| Compound | Symmetry | System | Functional | Result |
|---|---|---|---|---|
| MgPd2Sb | Fm-3m | - | DFT (r2SCAN) | spread of the superconducting gap over the Fermi surface in r2SCAN 73 %; coherence length without defects in r2SCAN 242 nm; London penetration depth without defects in r2SCAN 45 nm; product of λ and the phonons' mean square energy in r2SCAN 68 meV²; logarithmic mean energy of the phonons that couple in r2SCAN 6.4 meV; thermodynamic critical field at 0 K 23 mT |
| AuLi2Sb | #216 | +1.5% strain along the [110] axis, no transverse cell relaxation | DFT (LDA) | calculated band gap 0.00 eV |
| C2/m MnPS3(001) on Fd-3m Si(110), fit 2 | - | - | r2SCAN+rVV10 with HSE06 band edges | valence offset (film less substrate) -1.41 eV; conduction offset (film less substrate) 0.466 eV |
| YRh4B4 | P42/nmc | Al substituting for B, 1 in 16 | hybrid DFT (HSE06) | density of states within about 0.4 eV of the Fermi level 0.293 states/eV per atom |
| perovskite GaGdO3 | - | - | DFT (r2SCAN) | elastic constant (C11) 282 GPa; elastic constant (C12) 146 GPa; elastic constant (C13) 143 GPa; elastic constant (C22) 300 GPa; elastic constant (C23) 145 GPa; elastic constant (C33) 320 GPa |
| Pt2Sc2Ge3 | #63 | - | DFT (r2SCAN) | volume 17.6 Å³ per atom |
| ZnPdRhY | #216 | - | SevenNet-l3i5 (machine-learned potential) | longitudinal speed of sound in a polycrystal 3.738 km/s; transverse speed of sound in a polycrystal 0.864 km/s; elastic Debye temperature 113.0 K |
| NpGaCaCl6 | #163 | - | r2SCAN+U | magnetic moment 0.44 μB per atom |